DFT results

At the HSE06 hybrid DFT level, K<sub>2</sub>ScO<sub>6</sub>Cl [Fm-3m] shows a theoretical density of 3.861 g/cm3, a mean nearest-neighbour distance of 1.919 Å, a cell parameter a of 7.595 Å and an average nearest-neighbor distance at the 3-coordinate K site of 2.695 Å.
According to r²SCAN+rVV10, ScSbSe2 [P21/m] has a theoretical density of 4.90 g/cm3, a formation energy with respect to competing phases of 54 meV/atom and a cohesive energy per atom of 4.34 eV per atom.
At the r2SCAN meta-GGA level, HfTaNb<sub>2</sub>W<sub>4</sub> [C2/m] shows a theoretical density of 15.51 g/cm3, a mean nearest-neighbour distance of 2.779 Å, a cell parameter a of 5.620 Å, a b of 9.124 Å, a lattice parameter c of 5.690 Å and a lattice angle β of the conventional cell of 110.0 deg.
According to r2SCAN meta-GGA, Sc<sub>2</sub>Co<sub>21</sub>B<sub>6</sub> [Fm-3m] has a theoretical density of 7.93 g/cm3, a formation energy with respect to competing phases of 43 meV/atom, a cohesive energy per atom of 5.17 eV per atom and a DOS(E<sub>F</sub>) of 0.85 per eV per atom.
At the r²SCAN+rVV10 level, (SiO<sub>2</sub>)<sub>0.796</sub>(B<sub>2</sub>O<sub>3</sub>)<sub>0.072</sub>(BaO)<sub>0.099</sub>(Y<sub>2</sub>O<sub>3</sub>)<sub>0.033</sub> glass (remark: a learned potential made the glass) shows a density (d) of 2.774 g/cm3, a modulus of elasticity in tension of 61.3 GPa, an avg. CN of cations of 4.27, an average nearest-neighbor bond length of 1.836 Å and an energy of formation of -3.00 eV per atom.
At the HSE06 hybrid DFT level, Rb<sub>4</sub>HfTe<sub>4</sub> [I-42m] shows a theoretical density of 3.136 g/cm3, a mean nearest-neighbour distance of 3.101 Å, a cell parameter a of 8.598 Å and an avg. 1NN shell distance (Te site) of 2.738 Å.
Experiment gives TlGaSe2 (TlSe type, high-pressure form II, I4/mcm) a density of 6.72 g/cm³ (directly measured density). At the r²SCAN+rVV10 level, TlGaSe<sub>2</sub> [C2/c] shows a theoretical density of 6.36 g/cm3 and a cohesive energy per atom of 3.32 eV per atom.
According to r2SCAN meta-GGA, AcLuO<sub>2</sub>Se [C2/m] has a theoretical density of 8.713 g/cm3, a mean nearest-neighbour distance of 2.442 Å, a cell parameter a of 15.72 Å, a b of 3.977 Å, a lattice parameter c of 6.942 Å and a lattice angle β of the conventional cell of 115.7 deg.
At the r2SCAN meta-GGA level, Ca<sub>2</sub>Ge<sub>3</sub>O<sub>8</sub> [C2/m] shows a theoretical density of 4.67 g/cm3, a formation energy with respect to competing phases of 15 meV/atom and a cohesive energy per atom of 5.30 eV per atom.
According to r2SCAN meta-GGA, Fe15GaGe4 [P4/mmm] has a theoretical density of 8.13 g/cm3, a formation energy with respect to competing phases of 0 meV/atom, a cohesive energy per atom of 4.50 eV per atom and a DOS(E<sub>F</sub>) of 0.38 per eV per atom.
At the r2SCAN meta-GGA level, CsLaSe<sub>2</sub> [R-3m] shows a theoretical density of 4.89 g/cm3, a formation energy with respect to competing phases of -117 meV/atom and a cohesive energy per atom of 4.51 eV per atom.
According to r2SCAN meta-GGA, Y4Sb3O12(AsO4) [C2] has a theoretical density of 5.87 g/cm3, a formation energy with respect to competing phases of 51 meV/atom and a cohesive energy per atom of 5.59 eV per atom.
At the a learned potential level, Si<sub>0.36</sub>Ta<sub>0.35</sub>La<sub>0.29</sub>O<sub>1.402</sub>N<sub>0.419</sub> glass shows a mass per unit volume of 5.834 g/cm3, a number density of 69.763 atoms/nm³ and a cation coordination number (average) of 5.527.
According to r2SCAN meta-GGA, FeCo<sub>4</sub>Ga [C2/m] has a theoretical density of 8.71 g/cm3, a formation energy with respect to competing phases of 53 meV/atom, a cohesive energy per atom of 4.50 eV per atom and a DOS(E<sub>F</sub>) of 0.68 per eV per atom.
According to r²SCAN+rVV10, Sn<sub>3</sub>Ge<sub>8</sub>VTe<sub>12</sub> [Cm] has a theoretical density of 6.16 g/cm3, a formation energy with respect to competing phases of 71 meV/atom and a cohesive energy per atom of 3.35 eV per atom.
According to r²SCAN+rVV10, BiScTe<sub>3</sub> [Pnma] has a theoretical density of 6.42 g/cm3, a formation energy with respect to competing phases of 34 meV/atom and a cohesive energy per atom of 3.68 eV per atom.